Simulation summary

According to PBEsol, S2 Sb3 (R-3m) (remark: without LO-TO splitting) has a maximum zone-center phonon frequency (no LO-TO splitting) of 220 cm^-1. According to r2SCAN+rVV10, Cu1 Sr1 Te3 Y1 (P21/m) has an elastic stiffness C46 of -0.2 GPa. According to PET-MAD-S 1.6 (machine-learned potential), Ca1 F6 Hg1 Rb2 (Fm-3m) has an aggregate compressional wave velocity VP of 4.107 km s⁻¹, a transverse sound velocity vt of the polycrystalline aggregate of 1.987 km s⁻¹ and a θD from elastic constants of 253.1 K. According to LDA (VWN), cubic NbC (strained +1.8% in shear between [110] and [001]) has a density of states N(E) averaged over approximately EF ± 0.2 eV of 0.371 states/eV per atom and an average band velocity magnitude at EF of 7.937 10⁵ m/s. At the r²SCAN level, SrGeIrO6 (P-31c) shows an O 2p PDOS per atom integrated over occupied states of 4.9 and an occupied O 2p band center relative to the valence band maximum of -3.08 eV. At the r²SCAN level, Ba1 Si2 Y3 (C2/m) shows a D_calc of 3.95 g cm⁻³, a decomposition energy (negative if stable) of 30 meV/atom, an atomization energy per atom of 4.60 eV/atom and an electronic DOS g(EF) of 0.49 per eV per atom. According to r2SCAN+rVV10, Ca1 Te5 Y4 (I4/m) has a modulus of rigidity of 29.0 GPa, a Young modulus of 75.5 GPa, a Poisson ratio (ν) of 0.30, a D_calc of 5.86 g cm⁻³, a hydrostatic bulk modulus of 63.0 GPa and a universal elastic anisotropy index of 3.8. At the r²SCAN level, YScCu (Pnma) shows an unscreened Drude ħω_p of 1.99 eV, a lowest of the three principal unscreened plasma energies of 1.51 eV, a lowest-energy plasmon of 6.71 eV, a quasi-static Q_LSPR (−ε1/ε2) at 633 nm of 0.13, a percentage of solar radiation absorbed by an opaque slab of 46 % and a visible light transmittance of a 10 nm film of 32 %. According to r²SCAN, Sb1 Sc6 Se4 (Cmcm) has an EFG Vzz (Sb) of -8.44 ×10²¹ V/m², a Sb-site field-gradient asymmetry parameter of 0.89, a Sb quadrupolar coupling magnitude of 111 MHz and a highest NQR transition frequency for Sb of 29.8 MHz. According to r²SCAN, MgPdTeO6 (P-31c) (at 300 K) has a frequency below which phonons contribute 50% of κL of 100 cm^-1 and a frequency below which phonons contribute 90% of κL of 176 cm^-1. At the r2SCAN + spin-orbit coupling level, mobile electrons in Be1 Cu2 Ge1 Te4 (I-4) (remark: The undoped crystal's own electrons and holes change the coefficient by 10 μV/K or more up to 10¹⁹ per cm³ at 300 K, up to 10¹⁹ at 600 K and up to 10²⁰ at 900 K, and the second set's often at heavier doping and lower temperature too. Those values hang on the gap, and on giving electrons and holes the same relaxation time. r2SCAN usually makes a gap too narrow. HSE06 gives these bands a gap of 0.52 eV) shows a 600 K Seebeck coefficient when doped to 1e+18 carriers per cubic centimeter of -34 μV/K, a 600 K Seebeck coefficient when doped to 1e+19 carriers per cubic centimeter of -81 μV/K, a 600 K Seebeck coefficient when doped to 1e+20 carriers per cubic centimeter of -128 μV/K and a 600 K Seebeck coefficient when doped to 1e+21 carriers per cubic centimeter of -61 μV/K. According to PET-OMat-S (machine-learned potential), Au2 Co1 Fe4 Pd1 (I4/mmm) has a lowest Γ-point phonon frequency excluding acoustic modes (imaginary reported as negative) of 59.47 cm^-1. According to r²SCAN, SrLa5Mg4 (P4/mmm) has a Fermi-level DOS projected onto Sr 4d orbitals (per eV per Sr atom) of 0.38, a Fermi-level DOS projected onto La 5d orbitals (per eV per La atom) of 1.15 and a Fermi-level DOS projected onto La 4f orbitals (per eV per La atom) of 0.093. According to r2SCAN+rVV10, Se1 Ta2 (P4/nmm) has an interlayer sliding barrier of 7.87 meV/Å² and an interlayer slip barrier (harder-to-shear interface if there are two) of 7.87 meV/Å². According to r²SCAN, Al1 Bi1 K1 (C2/m) has a total magnetic moment per atom of 0.00 Bohr magnetons per atom. At the PBEsol+DMFT level, a neutral vanadium-on-zirconium antisite in Mn4 V1 Zr1 (F-43m) (supercell size: 24 atoms) shows a long-time d-shell moment in the paramagnet (maximum over sites) of 1.334 Bohr magnetons and a largest equal-time local magnetic moment of any d shell of 2.465 Bohr magnetons.